{"compound": "Al2 S5 Zn2", "space_group": "C2", "system": "temperature: 300, grain: 20, mass of: Al, mass: 65.4", "method": "Boltzmann equation in r2SCAN, with Al's mass set to 65.4", "orientationally averaged lattice thermal conductivity κ_lat with boundary scattering in 20 nm grains and the mass of one element changed (r²SCAN-BTE, T = 300 K) [W m⁻¹ K⁻¹]": 1.87}